Calculated properties

Tl3Nd2NpS6 in C2/m; r2SCAN+rVV10; cell volume per atom: 27.4 Å³ per atom
Na2SrZrF8 in I-4; r²SCAN; number of 4d electrons per zirconium atom in filled states: 1.4; VBM-referenced center of mass of the occupied Zr 4d partial DOS: -2.59 eV; number of 2p electrons per fluorine atom in filled states: 5.7; VBM-referenced center of mass of the occupied F 2p partial DOS: -1.28 eV
Nb6RuIr5 in C2/m; r²SCAN; DOS at EF with SOC: 0.86 per eV per atom; cohesive energy per atom with spin-orbit coupling (SOC): 6.86 eV atom⁻¹
Co4InO8 in Cm; r2SCAN+U; NV (300 K): 7.4e+20 per cm³; separation of the two highest valence bands in the VBM spin channel: 0.09 eV; depth of the opposite-spin valence-band top below the VBM: 0.01 eV
Ga3AlSb4 in P-43m, Ga on the Al site, at the chemical potential limit most favorable to the defect; r2SCAN+rVV10 with HSE06 band edges; E_f(q = 0, EF = E_VBM): -0.06 eV
ZnSnO2 in C2/m; r²SCAN; modulus of rigidity: 15.9 GPa; modulus of elasticity in tension: 43.0 GPa; Poisson's coefficient ν: 0.35; ρ: 5.87 g/cm^3; bulk modulus: 38.0 GPa; universal anisotropy index A^U: 6.8
ZrSnSe3S in Pmn21; r2SCAN+rVV10; DOS at the Fermi level: 0.11 per eV per atom
W3MoN4 in P-6m2; AM05; cell volume per atom: 10.0 Å³ per atom
KAuSe2 in P4/mbm, T = 300 K; r2SCAN+rVV10; v_median of heat carriers along the axis of largest κ: 2.0 km s⁻¹; median relaxation time τ of the heat carriers in the direction of maximum thermal conductivity: 9.7 ps
amorphous Mg2Y2O5/GaN gate stack; r²SCAN (remark: a learned potential made the glass); dielectric layer mass density: 4.183 g/cm^3; insulator ε∞: 3.437
NaTl2AgSe2 in Ibam; r2SCAN+rVV10; Ag-site Vzz: 0.59 ×10²¹ V/m²; asymmetry parameter of the electric field gradient at Ag: 0.94; Se-site Vzz: 9.31 ×10²¹ V/m²; asymmetry parameter of the electric field gradient at Se: 0.81
HfMnRuPt in F-43m; r²SCAN; local magnetic moment on Mn: 4.09 μB; local magnetic moment on Ru: 0.55 μB; local magnetic moment on Pt: 0.24 μB
Ni4Co8PdPt3 in P3m1; HSE12s; magnetic moment per atom: 1.31 Bohr magnetons per atom
Li2BeCl4 in Pnma; evGW0 from r2SCAN; smallest direct gap from eigenvalue self-consistent GW0: 9.98 eV
Ba2PtZrO6 in Fm-3m, Pt on Zr's site; r2SCAN with HSE06 band edges (remark: further charges may be stable); number of unpaired electrons in the +1 charge state: 1; number of unpaired electrons in the 0 charge state: 0.00; number of unpaired electrons in the -1 charge state: 1; number of unpaired electrons in the -2 charge state: 2; number of unpaired electrons in the -3 charge state: 1
ThTc2Si2 in I4/mmm; r2SCAN+DMFT at 600 K with a fixed double counting; magnetic-ion character at the poorer band edge in DMFT, set to 0 if gapless or if a wide band determines the gap: 0.00 %
Ba2BeNpS5 in Cmc21; r2SCAN+rVV10; minimum beryllium–sulfur bond distance d_min: 2.02 Å; minimum neptunium–sulfur bond distance d_min: 2.61 Å; minimum barium–sulfur bond distance d_min: 3.05 Å
Rb4AgI5 in I4; r2SCAN+rVV10; average Rb Bader charge: 0.82 e; average Ag Bader charge: 0.42 e; average I Bader charge: -0.74 e
Al on H-terminated diamond(110); r2SCAN with HSE06 band edges (remark: this method failed its lab check); Ec − EF at the interface: 4.91 eV; EF − Ev at the interface: 0.38 eV
Yb8Cl17 in C2/c; r²SCAN; average Bader volume of Yb: 16.1 Å^3; average Bader volume of Cl: 28.4 Å^3
hafnium(IV) nitride in Pnma; r²SCAN; energy above hull (E_hull): 0.0 meV per atom; cohesive energy per atom: 7.34 eV atom⁻¹; ρ: 11.6 g/cm^3; energy of formation including the spin-orbit interaction: -1.870 eV atom⁻¹; vs expt.: Hf3N4 (cubic (c-Hf3N4), I-43d): density = 13.06 g/cm³
Y8ZnSe4S3 in R-3m; r²SCAN; CIELAB lightness L*: 70; CIE 1976 a* coordinate: 5; colour coordinate b*: 19; C*: 20
CuAsTe in P-3m1; PET-OMat-S (machine-learned potential); frequency of the lowest Γ-point optical mode (negative values denote imaginary frequencies): 34.89 1/cm
HfTiSi4 in F222, (001) in-plane biaxial strain of +2.4%, no out-of-plane cell relaxation; GGA-PBEsol (remark: doubtful); strain-induced change in total energy: 17.37 meV per atom
Lu2TiO5 in C2/c; r²SCAN; calculated lowest direct bandgap: 3.41 eV
CdMg3S3Se in R3m; HSE; cell volume per atom: 24.3 Å³ per atom
half-Heusler TiPtGe in F-43m, (100) surface, ending in TiGe over Pt; r²SCAN; work function φ: 3.77 eV
MgPSe3 in R-3, 2D sheet, 3 monolayers; r2SCAN+D3(BJ); direction-averaged hole mass mh (harmonic mean): 0.569 m₀
Fe5Ga3Ge2 in P4/mmm; r²SCAN; calculated Eg: 0.00 eV
Bi2Sn2Te2S3 in P-3m1; r2SCAN+rVV10; electron DOS mass mde: 0.13 m₀; effective density of states in the conduction band at 300 K: 1.2e+18 per cm³; E_CB2 − E_CB1: 0.87 eV; mh*: 0.20 m₀; hole DOS effective mass: 0.20 m₀; NV (300 K): 2.2e+18 per cm³
Th5Pb3 in P63/mcm; r²SCAN; DOS at EF with SOC: 0.65 per eV per atom
HfMo2O8 in P-3m1; rVV10 (remark: doubtful: it relaxed to a cell whose proportions differ from the given one's by over 8%); calculated minimum direct band gap: 3.285 eV